DFT results

When Ca2GaNbO6 in P21/c is calculated with r2SCAN, the nearest neighbours (Ga–O) is 1.98 Å, the nearest neighbours (Nb–O) is 1.98 Å and the nearest neighbours (Ca–O) is 2.34 Å. We ran r2SCAN on BaSrAu4 in Immm and found that its resistivity times mean free path along worst axis is 34.7 ×10⁻¹⁶ Ω m². When LiAg3Cl4 (100) in I-42m, No. 121 (d_slab = 14.5 Å) is calculated with WC (remark: doubtful: it includes the strain energy of another functional's geometry), the surface energy is 0.32 J/m². We ran r2SCAN shifted to the HSE06 gap on Sm3NiAlS7 in P6_3, No. 173 (remark: 4f levels left out) and found that its onset of direct absorption at 1 per μm is 3.01 eV, its calculated onset above band gap is 0.10 eV, its onset of direct absorption at 10 per μm is 3.11 eV, its direct absorption at 589 nm is 0.00 per μm and its efficiency of an ideal solar cell 0.5 μm thick by direct absorption is 4.2 %. When GaAl4Sb5 in Imm2 is calculated with r2SCAN, the volume is 29.3 Å³ per atom. When YAlO2S in P4mm, No. 99 is calculated with LDA, the lowest optical phonon at the zone centre (negative if imaginary) is 213.6 cm⁻¹. We ran r2SCAN with HSE06 band edges on N on the Ge site (N_Ge) in magnesium germanium nitride in Cm, No. 8 (at (0.5, 0, 0.51), Wyckoff 2a) and found that its zero phonon line (hole capture at charge -1) is 1.76 eV, its relaxation energy (hole capture at charge -1) is 0.59 eV, its mean phonon energy (hole capture at charge -1) is 89 meV, its lower bound on the Huang Rhys factor (hole capture at charge -1) is 6.6, its classical barrier to nonradiative capture (hole capture at charge -1) is 0.59 eV and its emission peak if radiative (hole capture at charge -1) is 1.17 eV. We ran r2SCAN on amorphous Al64Si36 oxynitride with 9% N (remark: a learned potential made the glass) and found that its formation energy is -2.851 eV/atom.